When rhombohedral InRu4Zr3 (space group R-3m) is calculated with r2SCAN meta-GGA, the closest Zr–Ru contact distance is 2.71 angstrom and the closest Ru–In contact distance is 2.84 angstrom.
We ran r2SCAN meta-GGA on hexagonal Mn6HoGe6 (space group P6/mmm) (remark: metallic, and in good metals electrons carry most of the heat) and found that its B/G is 1.37, its longitudinal sound velocity is 5.69 km/s, its transverse wave speed c_T is 3.46 km/s, its average speed of sound is 3.82 km/s, its T_D is 467 K and its minimal lattice thermal conductivity (k_min) is 1.2 W/mK.
We ran r²SCAN+rVV10 on monoclinic CrTeSe4 (space group P2/m) (evaluated at temperature T = 300 K) and found that its cutoff frequency for 50% of the phonon heat transport is 49 cm⁻¹ and its cutoff frequency for 90% of the phonon heat transport is 103 cm⁻¹.
When cubic Tl3Th (space group Pm-3m) is calculated with r2SCAN meta-GGA, the cell volume per atom is 27.7 A^3/atom.
We ran r²SCAN+U on a random alloy of LaNi0.25Fe0.75O3 (space group R-3c) (remark: One of its two starts of the spins gave no result, and may have been far lower, so its energies are only upper limits) and found that its ΔE_f is -2.73 eV atom⁻¹.
We ran r²SCAN+rVV10 on CsCaIBr2 (space group I4/mcm) and found that its electron effective mass is 1.00 m_e.
When hexagonal InCo (space group P6/mmm) is calculated with DFT (PBEsol), the total magnetic moment per atom is 0.00 μB per atom.
We ran HSE06 hybrid DFT on monoclinic TiCaKCl6 (space group C2/c) and found that its calculated band gap is 2.80 eV.